DFT results

compound  space group  theory  local magnetic moment on Cu excluding 4f moments [Bohr magnetons]
Dy2CuB8O16  P2_1/c  DFT (r2SCAN)  0.71